Simulation summary

hybrid DFT (HSE06) gives Cs2ZnPb [Cmcm, #63] a computed direct band gap of 0.70 eV and a computed E_gap with SO coupling of 0.66 eV. DFT (r2SCAN) predicts that Sr3Ga2SnSi [Imm2, #44] has a Bader volume averaged over Sr sites of 21.8 Å^3, a Bader volume averaged over Ga sites of 26.8 Å^3, a Bader volume averaged over Sn sites of 44.2 Å^3 and a Bader volume averaged over Si sites of 39.3 Å^3.